Calculated properties

formula; symmetry; case; theory; remark; result
TbHoO₂Br₂; P4mm, tetragonal; -; r2SCAN+rVV10; 4f levels left out; "distance to the convex hull 1 meV per atom; calculated density 7.16 g cm⁻³"
GdAlCl₆; C2, monoclinic; -; r2SCAN+rVV10; -; "hole DOS effective mass 4.6 mₑ; VB effective density of states at 300 K 2.4e+20 cm^-3; VB1–VB2 splitting in the spin channel of the VBM 0.11 eV; E_VBM − E_VBM(opposite spin) 0.09 eV"
GaAl₃BP₅; R3m, rhombohedral; +1% biaxial strain parallel to (101̄0), zero out-of-plane strain; GGA-PBEsol; -; "hole conductivity effective mass (directional harmonic mean) 0.299 mₑ; energy difference ΔE with respect to the unstrained lattice 2.602 meV per atom; mean biaxial stress (tension positive) 2.232 GPa"
InGaAsBi; P-4m2; on the lattice of InGaAsSb; PET-OMat-S (machine-learned potential); -; lowest q = 0 optical phonon frequency ν_opt (minus sign if imaginary) 28.87 cm-1
Ge3Si13; P1; -; r²SCAN; -; cell volume per atom 20.6 Å³ per atom
Fr₂OsO₃; P6₃/mmc, hexagonal; -; r2SCAN+rVV10 shifted to the HSE06 gap; -; "photon energy hν at the 1 per micron onset of direct absorption 3.20 eV; theoretical offset of the absorption onset above the band gap 0.01 eV; photon energy hν at the 10 per micron onset of direct absorption 3.20 eV; α at 589 nm (direct transitions only) 0.00 per μm; ideal solar conversion efficiency of a 0.5 micron thick PV cell without phonon-assisted absorption 0.6 %"
In0.1875Al0.8125Sb/InAs on InAs0.75Sb0.25(001); -; -; HSE06 + SOC; -; "conduction-band edge of InAs above that of In₀.₁₈₇₅Al₀.₈₁₂₅Sb -1.509 eV; valence-band edge of In₀.₁₈₇₅Al₀.₈₁₂₅Sb above that of InAs 0.187 eV; theoretical Eg(In₀.₁₈₇₅Al₀.₈₁₂₅Sb) 1.446 eV; theoretical Eg(InAs) 0.124 eV"
GaGeSe; R3̄m, rhombohedral; mobile electrons; HSE06 + SOC; -; "maximum power factor per unit relaxation time (PF/τ) at 600 K 28 ×10¹⁰ W/(m K² s); maximum power factor per unit relaxation time (PF/τ) at 900 K 48 ×10¹⁰ W/(m K² s)"
Fr₃MnF₆; I4/mmm, tetragonal; -; r2SCAN+U; -; theoretical band gap Eg 1.64 eV
Cd₃ZnS₃Se; R3m, rhombohedral; -; GGA-PBEsol; -; ΔHf -0.50 eV/atom
Ca₂AuBi; Fm3̄m, cubic; -; r2SCAN+rVV10; -; "Pugh ratio (K/G) 1.72; longitudinal acoustic velocity 3.37 km/s; transverse wave speed cT 1.93 km/s; Debye velocity 2.14 km/s; Debye temperature θD 213 K; minimum phonon thermal conductivity 0.45 W/(m K)"
KYMgTe₃; Cmcm, orthorhombic; -; r2SCAN+rVV10; -; "minimum magnesium–tellurium bond distance d_min 2.74 Å; minimum yttrium–tellurium bond distance d_min 3.10 Å; minimum potassium–tellurium bond distance d_min 3.53 Å"
Zr₂RuPdBi₂; I4̄2d, tetragonal; -; r²SCAN; signs depend on the cell's orientation; "piezo constant e14 0.62 C m⁻²; piezo constant e36 0.83 C m⁻²"
AgPtF₄; I4/mcm, tetragonal; -; r²SCAN; -; VB1–VB2 splitting in the spin channel of the VBM 0.00 eV
BaCa₃Ni; Pmn2₁, orthorhombic; -; r2SCAN+rVV10; -; "perceptual lightness L* 82; a* coordinate in CIELAB color space 0.00; CIELAB b* 3; CIELAB chroma 3"
Be2SnGeAs4; I-4; -; r2SCAN + SOC; The undoped crystal's own electrons and holes change the coefficient by 10 μV/K or more up to 10¹⁸ per cm³ at 900 K, and the second set's often at heavier doping and lower temperature too. Those values hang on the gap, and on giving electrons and holes the same relaxation time. r2SCAN usually makes a gap too narrow. HSE06 gives these bands a gap of 1.19 eV; "thermopower of the undoped material at 600 K assuming DOS-proportional scattering 278 μV/K; thermopower of the undoped material at 900 K assuming DOS-proportional scattering 169 μV/K"
Sb₂Se₂Te; R3̄m, rhombohedral; +2% strain along [0001], no Poisson relaxation; HSE06+D3; -; "avg. NN distance rNN 2.859 Å; shortest Te–neighbor distance in the first coordination shell 3.132 Å; longest Te–neighbour distance in the first coordination sphere 3.132 Å"
TiSiO₄; Cmmm, orthorhombic; [010]–[001] shear strain: +1.5%; HSE; -; theoretical band gap Eg 2.66 eV
Gd2SeCl4; C2/c; -; r²SCAN; -; "distance to the convex hull 7 meV per atom; cohesion energy 4.74 eV/atom; calculated density 5.08 g cm⁻³"
CaMg2Au4Al; R-3m; -; r²SCAN; -; ρλ along the worst axis 14.0 ×10⁻¹⁶ Ω m²
Tm6ReO12; R-3; (21-34) surface, ending in Tm6ReO12 over Tm6ReO12; r²SCAN; -; surface energy 1.38 J/m^2
MgMnCo₂; P4/mmm, tetragonal; -2.25% biaxial strain parallel to (001), zero out-of-plane strain; HSE03; doubtful: it relaxed to a cell whose proportions differ from the given one's by over 8%; "DOS near EF (about ±0.2 eV) 0.449 states/eV per atom; spin polarization near EF -34.17 %; largest single-site spin moment (m_max) 4.038 μB; energy difference ΔE with respect to the unstrained lattice 8.134 meV per atom; mean biaxial stress (tension positive) -3.871 GPa"
CsPmSnS₃; P2₁/m, monoclinic; -; HSE; 4f levels left out; theoretical band gap Eg 1.75 eV
Ti₃Pt₂NiSi₃; P3m1, trigonal; +1% strain applied along the [112̄0] axis; GGA-PBEsol; -; theoretical band gap Eg 0.88 eV